With r2SCAN, against HSE06's band edges, we obtain for the Sb_{W} defect in monoclinic tungstia (space group P2₁/c, No. 14) a defect's donor level, below the conduction-band bottom of 2.00 eV, a defect's acceptor level, above the valence-band top of 0.90 eV and a defect's deepest level, from the nearer band edge of 0.90 eV.